DFT results

KRh3Te3 (Immm) | r2SCAN+rVV10 | volume of the unit cell (28 atoms) 716.0 Å³
β-zirconium monosilicide | DFT (LDA) | unit cell volume 135.2 Å³ | number of atoms in the cell 8
SiO2 (I-42d) | DFT (r2SCAN) | volume of the unit cell (12 atoms) 179.2 Å³
CuAu5Si (P4/mmm) | DFT (r2SCAN) | unit cell volume (Z = 1) 117.8 Å³
vacancy-ordered double perovskite cesium hexabromostannate (Fm$\bar{3}$m, no. 225) | PBEsol+D3 | cell volume V (36 atoms) 1187 Å³
La2ZrS5 (Pnma) | hybrid DFT (HSE06) | cell volume 701.4 Å³ | number of atoms in the cell 32
Nb$_{2}$Se$_{5}$ (P2/m, no. 10) | DFT (PBEsol) | volume of the unit cell (Z = 1) 192.1 Å³
Nb$_{3}$NiSe$_{6}$ (P6$_{3}$22, no. 182) | PET-OMat-S (machine-learned potential) (remark: not the ground state) | cell volume 397.1 Å³ | number of formula units Z 2 | volume per atom 19.86 Å³
TiNbCN (P4/mmm, no. 123) | MS2 | cell volume V 42.03 Å³ | number of formula units Z 1
HfZr3S8 (Cmmm) | DFT (PBEsol) | volume of the unit cell (24 atoms) 466.6 Å³ | volume per atom 19.44 Å³
Ta$_{4}$Co$_{7}$Cu (C2/m, no. 12) | PET-OMat-S (machine-learned potential) | unit cell volume (24 atoms) 306.3 Å³
niobium nitride (P6$_{3}$mc, no. 186) | DFT (PBE) | volume of the conventional unit cell 52.96 Å³ | number of formula units Z 2
CrIr (P4/mmm, no. 123) | SevenNet-0 (machine-learned potential) | unit cell volume 26.50 Å³ | number of atoms in the cell 2
Pt$_{2}$NiGe (Fmmm, no. 69) | DFT (r2SCAN) | conventional cell volume 443.8 Å³ | number of formula units Z 8 | volume per atom 13.87 Å³
Ti$_{4}$InC$_{2}$Sb (P$\bar{6}$m2, no. 187) | DFT (r2SCAN) | unit cell volume 119.8 Å³ | number of formula units Z 1 | volume per atom 14.98 Å³
La$_{2}$TbTiO$_{6}$ (Pmc2$_{1}$, no. 26) | r2SCAN+U | cell volume V (Z = 8) 1131 Å³
ZnPbSSe (R3m) | PET-MAD-S 1.6 (machine-learned potential) | unit cell volume (hexagonal axes, 12 atoms) 308.1 Å³ | volume per atom 25.67 Å³
MgZn$_{7}$O$_{8}$ (Pm, no. 6) | SevenNet-l3i5 (machine-learned potential) | cell volume 198.3 Å³ | number of formula units Z 1
HfNi$_{4}$Cu (R3m, no. 160) | DFT (r2SCAN) | cell volume (hexagonal axes) 219.6 Å³ | number of formula units Z 3
Cs$_{2}$TeBr$_{3}$Cl$_{3}$ (Cm, no. 8) | BLYP | unit cell volume 750.5 Å³ | number of atoms in the cell 18
YGaSi (P-6m2) | r2SCAN+rVV10 | unit cell volume 58.20 Å³ | number of atoms in the cell 3
La$_{5}$Sn$_{3}$Cl (P6$_{3}$/mcm, no. 193) | DFT (PBEsol) | unit cell volume 533.5 Å³ | number of formula units Z 2 | volume per atom 29.64 Å³
SnSiO$_{4}$ (P2$_{1}$, no. 4) | MACE-MPA-0+D3(BJ) (machine-learned potential) | unit-cell volume 213.7 Å³ | number of formula units Z 2
PtCu2Ga (P4/mmm) | hybrid DFT (HSE06) | unit-cell volume (4 atoms) 53.45 Å³
SrCaMgS3 (C2/c) | DFT (PBEsol) | volume of the unit cell (Z = 4) 532.4 Å³
parascandolaite (potassium magnesium fluoride) | hybrid DFT (HSE06) | cell volume 64.25 Å³ | number of formula units Z 1
In$_{2}$Al$_{4}$As$_{6}$H (P1, no. 1) | r2SCAN+rVV10 | cell volume (13 atoms) 290.4 Å³
Ni$_{7}$AlP$_{2}$ (I4/mmm, no. 139) | DFT (r2SCAN) | unit cell volume 227.4 Å³ | number of formula units Z 2
La$_{3}$GeS$_{2}$ (Immm, no. 71) | DFT (PBEsol) | volume of the conventional unit cell (12 atoms) 314.7 Å³
CuSbF$_{4}$ (R$\bar{3}$m, no. 166) | DFT (r2SCAN) | volume of the unit cell (hexagonal axes, 18 atoms) 240.9 Å³
Zn$_{3}$In$_{3}$AsP$_{2}$Te$_{3}$ (Cm, no. 8) | hybrid DFT (HSE06) | unit cell volume 666.1 Å³ | number of formula units Z 2
WMoPt$_{2}$ (P4/mmm, no. 123) | DFT (PBEsol) | unit-cell volume 60.04 Å³ | number of atoms in the cell 4